| Formula | Symmetry | Method | Unit-cell volume [Å³] | Number of formula units Z |
|---|---|---|---|---|
| VMnNi6 | P4/mmm | r2SCAN+rVV10 | 87.28 | 1 |
| SiGe | Pmma | DFT-PBE | 87.77 | 2 |